- Cu$_{2}$Ga$_{2}$HfSnO$_{8}$ (No. 44): PBEsol net magnetic moment 0.38 μB per formula unit
- CsAlTiO$_{4}$ (No. 216): r2SCAN net magnetic moment 0.00 μB per formula unit
- CsHg$_{2}$I$_{5}$ (No. 11): r²SCAN+rVV10 total spin moment 0.00 μB/formula unit
- MgGa$_{2}$GeN$_{4}$ (No. 121): r2SCAN net magnetic moment 0.00 μB per formula unit
- CsCuAlF$_{6}$ (No. 5): PBEsol+SOC (remark: another spin order may be lower) total spin moment 1.00 μB/formula unit
- Ag$_{2}$CdGaF$_{8}$ (No. 10): r2SCAN magnetic moment 1.00 μB per formula unit
- CoPtSnO$_{6}$ (No. 102): r²SCAN+U total spin moment 0.00 μB/formula unit
- TaMoIr$_{2}$Co$_{4}$ (No. 65): r2SCAN (remark: another spin order may be lower) total magnetic moment per formula unit 2.34 μB
- LiYMgWN$_{4}$ (No. 33): r2SCAN total magnetic moment 0.00 μB per formula unit
- CoNiCuAl$_{3}$ (No. 99): LDA net magnetic moment 0.24 μB/formula unit
- MgAs2 (I4122): r2SCAN total spin moment 0.00 μB per formula unit
- PtBr2 (C2/m): rev-vdW-DF2 magnetic moment per formula unit 0.00 μB
- Cs$_{2}$PbGe (No. 146): r2SCAN net moment 0.00 μB/formula unit
- TiRhAu$_{4}$ (No. 8): r2SCAN total magnetic moment 0.00 μB/formula unit
- ScSBr (No. 59): r²SCAN+rVV10 total magnetic moment 0.00 μB per formula unit
- ScGa(PO$_{4}$)$_{2}$ (No. 26): r²SCAN+U total magnetic moment per formula unit 0.00 μB